According to HSE06+D3, elpasolite NaCs₂SbCl₆ has a magnetic moment per formula unit of 0.00 μB. At the r2SCAN meta-GGA level, CaNiIrSi2 (space group I-4m2) shows a total magnetic moment of 0.00 μB per formula unit. According to GGA-PBEsol, CoMn₅ (space group Cmmm, no. 65) (remark: doubtful: a reported test of magnetic order or of stability may not show what is said of it) has a total magnetic moment of 0.00 μB per formula unit. At the r2SCAN meta-GGA level, B2 CuSc shows a total spin moment of 0.00 μB/formula unit. According to r2SCAN+U, PuAgTlCl₅ (space group C2/c, no. 15) has a total magnetic moment per formula unit of 5.00 μB. At the r2SCAN meta-GGA level, NbTa₄C₅ (space group P6₃/mmc, no. 194) shows a total magnetic moment of 0.00 μB/formula unit. According to r2SCAN meta-GGA, GeRuSiO₆ (space group P1, no. 1) has a magnetic moment per formula unit of 0.1 μB. At the r2SCAN meta-GGA level, Ga₃Pt₄Ge₅ (space group P4̄3m, no. 215) shows a total magnetic moment of 0.00 μB per formula unit. According to r2SCAN meta-GGA, PdZr₂Sb₃ (space group P4̄m2, no. 115) has a net magnetic moment of 0.00 μB/formula unit. According to r2SCAN meta-GGA, VTe₂ (space group R3m, no. 160) has a net moment of 0.00 μB/formula unit. According to r2SCAN meta-GGA, Co₂Fe (space group P6̄m2, no. 187) (remark: another spin order may be lower) has a total magnetic moment of 6.23 μB/formula unit. At the r2SCAN meta-GGA level, SnMnCe (space group C2/m, no. 12) shows a total magnetic moment of 0.00 μB per formula unit. According to PBE+D3, P₂O₂F₄ (space group P2₁/m, no. 11) has a total magnetic moment of 0.00 μB per formula unit. According to rev-vdW-DF2, Cu₂NaS₂ (space group Pnnm, no. 58) has a magnetic moment per formula unit of 0.00 μB. At the HSE06 hybrid DFT level, fayalite (Fe₂SiO₄) (remark: in its own antiferromagnetic order) shows a net magnetic moment of 0.00 μB/formula unit. According to r2SCAN meta-GGA, Zn₂Mg₆Ca (space group P4/mmm, no. 123) has a magnetic moment of 0.00 μB/formula unit.